* cadmium germanium nitride (CdGeN2) (space group R-3m): AM05 (remark: without LO-TO splitting) highest optical phonon frequency at Γ 869 cm-1